r2SCAN run on Ba3CaMgN6Si2 [P-1, triclinic] finished: unit cell volume (26 atoms) = 434.2 Å³, volume per atom = 16.70 Å³
r2SCAN run on UCu2As2 [P-3m1] finished: unit cell volume = 93.80 Å³, number of formula units Z = 1, volume per atom = 18.76 Å³
r2SCAN run on rhombohedral caesium germanium bromide [R3m, rhombohedral] finished: unit cell volume (hexagonal axes) = 545.8 Å³, number of atoms in the cell = 15, volume per atom = 36.39 Å³
SevenNet-l3i5 (machine-learned potential) run on ferroelectric LN finished: unit cell volume (hexagonal axes) = 333.6 Å³, number of atoms in the cell = 30